Simulation summary

Ga4TeSe3 (Cm) by HSE06+D3 -> conventional cell volume 859.6 Å³, number of formula units Z 4
CaPd4CuSn2 (R-3m) by r2SCAN -> conventional cell volume (hexagonal axes) 431.3 Å³, number of atoms in the cell 24
tetragonal LiZr2GaAl4 intermetallic (#123) by PBEsol -> conventional cell volume (8 atoms) 133.8 Å³, volume per atom 16.72 Å³
tetragonal Mg2Hg2SeTe3 (#115) by HSE06 -> conventional cell volume 264.2 Å³, number of atoms in the cell 8
filled β-Mn-type Mo3Pd2N by r2SCAN -> conventional cell volume (Z = 4) 317.8 Å³
orthorhombic cesium gadolinium cadmium sulfide CsGdCdS3 (#63) by r2SCAN -> conventional cell volume 707.5 Å³, number of atoms in the cell 24
trigonal AlNbCN (#156) by PBEsol -> conventional cell volume (4 atoms) 49.65 Å³
monoclinic TiTa2W4 intermetallic (#12) by PET-MAD-S 1.6 (machine-learned potential) -> conventional cell volume (14 atoms) 232.4 Å³, volume per atom 16.60 Å³
monoclinic barium iron gallium oxide BaFeGaO4 (#5) by r2SCAN+rVV10 -> conventional cell volume 441.6 Å³, number of atoms in the cell 28, volume per atom 15.77 Å³
monoclinic Ga4SbAs3 (#8) by HSE06 -> conventional cell volume 390.3 Å³, number of formula units Z 2
monoclinic FeNiP2Br2 (#6) by PET-OMat-S (machine-learned potential) -> conventional cell volume (Z = 1) 108.4 Å³, volume per atom 18.07 Å³
TiTe (I41md) by PBEsol -> conventional cell volume 162.7 Å³, number of atoms in the cell 8
L12 AgAu3 (Pm-3m) by r2SCAN+rVV10 -> conventional cell volume (4 atoms) 68.48 Å³
InN (F-43m) by r2SCANh -> conventional cell volume (8 atoms) 123.8 Å³
Ag2ZnAlTe4 (Fmm2) by PBEsol -> conventional cell volume 937.9 Å³, number of formula units Z 4
tetragonal Nb12MoW3 intermetallic (#139) by r2SCAN -> conventional cell volume 554.3 Å³, number of formula units Z 2
RbNaSO3 (P-3m1) by r2SCAN+rVV10 -> conventional cell volume (12 atoms) 183.7 Å³
trigonal yttrium silver scandium sulfide YAg3Sc2S6 (#157) by r2SCAN -> conventional cell volume 259.6 Å³, number of atoms in the cell 12
zinc-blende CuCl (#216) by LDA -> conventional cell volume (Z = 4) 145.1 Å³
cubic Mn6RuPd intermetallic (#200) by r2SCAN (remark: not the ground state; doubtful) -> conventional cell volume (8 atoms) 118.4 Å³
Na2MgSc2Te5 (C2/m) by r2SCAN+rVV10 -> conventional cell volume (40 atoms) 1116 Å³
orthorhombic manganese silver germanide Mn5AgGe4 (#25) by r2SCAN -> conventional cell volume 1330 Å³, number of atoms in the cell 80, volume per atom 16.62 Å³
orthorhombic MnPtPdNi intermetallic (#47) by PBEsol -> conventional cell volume (4 atoms) 53.15 Å³
Al2Se3 (P3m1) by vdW-DF -> conventional cell volume (Z = 1) 127.2 Å³, volume per atom 25.44 Å³
Sc4SbS2 (Cmcm) by HSE06 -> conventional cell volume (Z = 4) 565.8 Å³, volume per atom 20.21 Å³
CrB-type YCo (Cmcm) by r2SCAN -> conventional cell volume (8 atoms) 167.2 Å³
W2Nb2GeSi7 (P4mm) by HSE06 -> conventional cell volume (12 atoms) 169.3 Å³
orthorhombic lead aluminum oxide Pb2Al2O5 (#71) by SevenNet-l3i5 (machine-learned potential) -> conventional cell volume 382.8 Å³, number of formula units Z 2
trigonal titanium gold carbide Ti2Au2C (#164) by r2SCAN -> conventional cell volume 73.60 Å³, number of formula units Z 1
rhombohedral iridium fluoride IrF3 (#167) by r2SCAN+rVV10 -> conventional cell volume (hexagonal axes) 283.0 Å³, number of formula units Z 6, volume per atom 11.79 Å³
cubic CoCuAl intermetallic (#216) by MACE-MPA-0 (machine-learned potential) -> conventional cell volume (Z = 4) 171.0 Å³
orthorhombic La4Au3Ga intermetallic (#25) by PET-OMat-S (machine-learned potential) -> conventional cell volume (Z = 1) 224.2 Å³